compound  space group  theory  remark  result
CsFeAsF6  C2  r2SCAN+U  -  unit cell volume (18 atoms) 341.6 Å³
KAuTe5  Ibam  MACE-MPA-0+D3(BJ) (machine-learned potential)  doubtful: it relaxed to a cell whose proportions differ from the given one's by over 8%  unit cell volume (Z = 8) 1789 Å³
K2CdSiTe4  I-42m  WC  -  unit cell volume (Z = 2) 508.4 Å³
Na4Mg4SbP3  Cm  DFT (PBEsol)  -  unit cell volume 628.0 Å³; number of formula units Z 2
W3Nb  Pm-3m  DFT (PBEsol)  -  unit cell volume 66.00 Å³; number of formula units Z 1
Sc5AlN6  C2/m  DFT (PBE)  -  unit cell volume (24 atoms) 266.1 Å³
NaFe3(SO4)2(OH)6  C2  r2SCAN+U  -  unit cell volume 513.2 Å³; number of formula units Z 2; volume per atom 9.870 Å³
TaGeSi  Cm  MACE-MPA-0 (machine-learned potential)  -  unit cell volume (Z = 8) 372.9 Å³; volume per atom 15.54 Å³
Sb2Al2PAs3  R3m  BEEF-vdW  -  unit cell volume (hexagonal axes) 682.2 Å³; number of formula units Z 3; volume per atom 28.43 Å³
MgCu2Ge  Fm-3m  DFT-LDA  -  unit cell volume (16 atoms) 215.4 Å³
RhCdAuZn3  I4/mmm  r2SCAN+SOC  -  unit cell volume 367.6 Å³; number of atoms in the cell 24
HAsO3  P1  r2SCAN+D4  -  unit cell volume 93.00 Å³; number of formula units Z 2; volume per atom 9.300 Å³
WZr3C4  Amm2  hybrid DFT (HSE06)  -  unit cell volume 244.2 Å³; number of formula units Z 2
GeSc2SeTe3  Imm2  PET-OMAD-S+D3(BJ) (machine-learned potential)  -  unit cell volume (Z = 2) 355.2 Å³
InAl3As4  Amm2  DFT (PBEsol)  -  unit cell volume 385.0 Å³; number of formula units Z 2; volume per atom 24.06 Å³
NiAs-type CrTe  P63/mmc  BEEF-vdW  -  unit cell volume (4 atoms) 97.54 Å³